DFT results

| Compound | Symmetry | Method | Result |
|---|---|---|---|
| CsBiMo2O8 | P-3m1 | SCAN | unit cell volume (12 atoms) 261.1 Å³; volume per atom 21.76 Å³ |
| In3Ga3N3PAs2 | P1, no. 1 | DFT (r2SCAN) | unit cell volume (12 atoms) 223.5 Å³ |
| KAuSn | Pnma, no. 62 | DFT (r2SCAN) | unit cell volume 321.1 Å³; number of atoms in the cell 12 |
| Ga2PAs | Cm, no. 8 | GFN1-xTB (tight binding) | unit cell volume (16 atoms) 370.8 Å³ |
| KAlTe2 | P3m1 | SevenNet-0 (machine-learned potential) | unit cell volume 158.7 Å³; number of atoms in the cell 4 |
| CsKPt3Se4 | C2/c, no. 15 | r2SCAN+rVV10 | unit cell volume 968.4 Å³; number of atoms in the cell 36; volume per atom 26.90 Å³ |
| K4ThSe4 | P-1, no. 2 | SevenNet-0 (machine-learned potential) | unit cell volume (9 atoms) 340.7 Å³ |
| SnZrI4Cl2 | P-1, no. 2 | PET-OMAD-S (machine-learned potential) | unit cell volume 284.6 Å³; number of atoms in the cell 8 |
| W2Mo4RuAg | Pmmm, no. 47 | DFT (PBEsol) | unit cell volume 122.7 Å³; number of formula units Z 1 |
| CsGaTe2 | Ama2, no. 40 | PET-MAD-S 1.6 (machine-learned potential) | unit cell volume (Z = 4) 748.1 Å³; volume per atom 46.76 Å³ |
| CaLi2 | I4/mmm | PET-OMat-S (machine-learned potential) | unit cell volume (6 atoms) 163.5 Å³ |
| rock-salt TiC | Fm-3m | DFT (PBEsol) | unit cell volume (Z = 4) 79.12 Å³ |
| YAg2Pb2 | I4/mmm, no. 139 | PET-OMAD-S (machine-learned potential) | unit cell volume 243.7 Å³; number of formula units Z 2; volume per atom 24.37 Å³ |
| HfTiBS | R3m, no. 160 | DFT (LDA) | unit cell volume (hexagonal axes, 12 atoms) 166.0 Å³ |
| LiAl3Si6 | Pmma, no. 51 | DFT (r2SCAN) | unit cell volume 737.2 Å³; number of formula units Z 4 |
| LiRb2TeF | P4/mmm, no. 123 | DFT (r2SCAN) | unit cell volume 144.9 Å³; number of formula units Z 1; volume per atom 28.98 Å³ |
| Ag2Mn2AsSb | P4mm, no. 99 | PET-OMat-S (machine-learned potential) | unit cell volume (6 atoms) 112.6 Å³; volume per atom 18.77 Å³ |
| TiGeSi | Fdd2 | DFT (PBEsol) | unit cell volume (24 atoms) 351.1 Å³ |
| Cd4SnTe5 | R-3m | PET-OMat-S (machine-learned potential) | unit cell volume (hexagonal axes, Z = 3) 887.6 Å³ |
| Ti3Ru | Immm, no. 71 | hybrid DFT (HSE06) | unit cell volume (8 atoms) 124.8 Å³; volume per atom 15.60 Å³ |
| Li3Bi5I12 | R3, no. 146 | DFT (r2SCAN) | unit cell volume (hexagonal axes, 60 atoms) 2518 Å³; volume per atom 41.96 Å³ |
| CdZnO2 | R3m, no. 160 | DFT (LDA) | unit cell volume (hexagonal axes) 323.9 Å³; number of formula units Z 6 |
| CsSnGaCl6 | P312, no. 149 | MS-B86bl | unit cell volume (Z = 1) 338.5 Å³ |
| Cs3KNa2Bi2 | P3m1, no. 156 | r2SCAN+rVV10 | unit cell volume 358.6 Å³; number of formula units Z 1 |